Calculated properties

With PBEsol, we obtain for Sc2CoSiAs4 [P-6m2] (remark: another spin order may be lower) a net magnetic moment per formula unit of 1.25 μB.